{"compound": "a-Ga0.4O0.6", "system": "In at the Ga position, mean over sites, Fermi level at the valence band's top, against tetragonal In and α-Ga", "method": "r2SCAN", "remark": "the same calculation in HSE06 failed its lab check; a learned potential made the glass; only 2 of 6 sites gave a value", "E_form for charge state -1 [eV]": 4.63}
{"compound": "a-W0.25O0.75", "system": "Mo at the W position, site-averaged, E_F at the VBM, referenced to bcc Mo and bcc W", "method": "r2SCAN", "remark": "the same calculation in HSE06 failed its lab check; a learned potential made the glass", "E_form for charge state +1 [eV]": 0.71, "E_form for charge state 0 [eV]": 0.79, "E_form for charge state -1 [eV]": 3.33, "E_form for charge state -2 [eV]": 6.09}
{"compound": "a-Zr0.1667Si0.1667O0.6667", "system": "B at the Si position, average over sites, Fermi level at the valence band maximum, chemical potentials set to α-rhombohedral boron and elemental silicon", "method": "r2SCAN", "remark": "the same calculation in HSE06 failed its lab check; a learned potential made the glass", "E_form for charge state 0 [eV]": 3.75, "E_form for charge state -1 [eV]": 4.15}
{"compound": "a-Zn0.2Sn0.2O0.6", "system": "C at the O position, mean of the sampled sites, Fermi energy at the valence band edge, μ_C from graphite, other μ from molecular O2", "method": "r2SCAN", "remark": "the same calculation in HSE06 failed its lab check; a learned potential made the glass", "E_form for charge state +2 [eV]": 2.32, "E_form for charge state 0 [eV]": 6.16, "E_form for charge state -1 [eV]": 8.27, "E_form for charge state -2 [eV]": 10.00}